Computed values

- Dy8CP6 (space group Fm-3m): r2SCAN, quasi-harmonic to first order, at constant pressure, with the electrons' part, if any r2SCAN-calculated heat capacity Cp at 300 K 348 J/(mol K)
- RuGaF6 (space group R-3): r²SCAN isochoric heat capacity CV at T = 50 K 23.2 J/(mol K), isochoric heat capacity CV at T = 100 K 70.4 J/(mol K), isochoric heat capacity CV at T = 200 K 133.6 J/(mol K), isochoric heat capacity CV at T = 298 K 162.4 J/(mol K), isochoric heat capacity CV at T = 600 K 188.8 J/(mol K), isochoric heat capacity CV at T = 1000 K 195.2 J/(mol K)
- Ga3Te4 (space group P-43m): r2SCAN+rVV10, harmonic r2SCAN ratio of the top to the bottom of the first phonon gap (1 if gapless) 1.48, zero-point energy (r2SCAN) 20.6 meV per atom, r2SCAN vibrational entropy at 298 K 321.3 J/(mol K)
- MnSAt (space group Pmmn): r2SCAN+rVV10 energy above the hull (EAH) 76 meV per atom, electronic DOS g(EF) 0.44 per eV per atom, unrenormalised electronic heat capacity coefficient 3.09 mJ/(mol K²), crystallographic density Dx 6.10 g/cc, energy of formation including the spin-orbit interaction -0.649 eV per atom
- PtCuAg2O4 (space group P2/m): r²SCAN entropy of lattice vibrations at 50 K 35.2 J/(mol K), entropy of lattice vibrations at 100 K 80.8 J/(mol K), entropy of lattice vibrations at 200 K 154.4 J/(mol K), entropy of lattice vibrations at 298 K 212.8 J/(mol K), entropy of lattice vibrations at 600 K 334.4 J/(mol K), entropy of lattice vibrations at 1000 K 432.8 J/(mol K)
- In3Au2PdSc3 (space group P-62m): r²SCAN entropy of lattice vibrations at 50 K 48.6 J/(mol K), entropy of lattice vibrations at 100 K 136.8 J/(mol K), entropy of lattice vibrations at 200 K 267.3 J/(mol K), entropy of lattice vibrations at 298 K 351.0 J/(mol K), entropy of lattice vibrations at 600 K 504.9 J/(mol K), entropy of lattice vibrations at 1000 K 619.2 J/(mol K)
- TaTiB4 (space group P6/mmm): PBEsol+DMFT Sommerfeld coefficient 3.468 mJ/(mol K²)
- ordered Co2Si0.5Ge0.5 (space group Imma): PBEsol+DMFT Sommerfeld coefficient 21.579 mJ/(mol K²)
- Ag2HfTe3 (space group C2/m): r2SCAN, harmonic r2SCAN ratio of the top to the bottom of the first phonon gap (1 if gapless) 1.05, zero-point energy (r2SCAN) 18.9 meV per atom, r2SCAN vibrational entropy at 298 K 276.0 J/(mol K)
- La3SiTe2 (space group Immm): r2SCAN+rVV10 energy above the hull (EAH) 15 meV per atom, E_coh 5.31 eV per atom, electronic DOS g(EF) 0.37 per eV per atom, unrenormalised electronic heat capacity coefficient 5.28 mJ/(mol K²), crystallographic density Dx 5.91 g/cc, energy of formation including the spin-orbit interaction -1.558 eV per atom
- Y2CaS4 (space group Fd-3m): r2SCAN+rVV10 entropy of lattice vibrations at 50 K 20.3 J/(mol K), entropy of lattice vibrations at 100 K 65.8 J/(mol K), entropy of lattice vibrations at 200 K 151.2 J/(mol K), entropy of lattice vibrations at 298 K 212.1 J/(mol K), entropy of lattice vibrations at 600 K 329.0 J/(mol K), entropy of lattice vibrations at 1000 K 417.2 J/(mol K)
- Ni7CoB4 (space group Amm2), uniaxial [001] strain of -1%: PBEsol+DMFT Sommerfeld coefficient 27.14 mJ/(mol K²)
- CaLa2Mg5 (space group I4/mmm): r²SCAN energy above the hull (EAH) 63 meV per atom, E_coh 2.39 eV per atom, electronic DOS g(EF) 0.77 per eV per atom, unrenormalised electronic heat capacity coefficient 14.48 mJ/(mol K²), crystallographic density Dx 3.16 g/cc
- Fe8MnZn3O16 (space group P-4m2): r2SCAN+U entropy of lattice vibrations at 50 K 20 J/(mol K), entropy of lattice vibrations at 100 K 101 J/(mol K), entropy of lattice vibrations at 200 K 314 J/(mol K), entropy of lattice vibrations at 298 K 510 J/(mol K), entropy of lattice vibrations at 600 K 932 J/(mol K), entropy of lattice vibrations at 1000 K 1277 J/(mol K)
- ThCe2Si6 (space group P6/mmm): r²SCAN energy above the hull (EAH) 4 meV per atom, E_coh 5.31 eV per atom, electronic DOS g(EF) 0.66 per eV per atom, unrenormalised electronic heat capacity coefficient 14.04 mJ/(mol K²), crystallographic density Dx 6.22 g/cc, energy of formation including the spin-orbit interaction -0.656 eV per atom
- LaNi3 (space group R-3m): r²SCAN energy above the hull (EAH) 7 meV per atom, E_coh 4.73 eV per atom, electronic DOS g(EF) 0.97 per eV per atom, unrenormalised electronic heat capacity coefficient 9.12 mJ/(mol K²), crystallographic density Dx 8.70 g/cc